First-principles data

Li6 Mn2 O7 (space group P-1) / r2SCAN+U / magnetic moment 0.0 μ_B/atom
Co2 Ir1 Ni3 (space group Cmmm) / r2SCAN / magnetic moment 1.2 μ_B/atom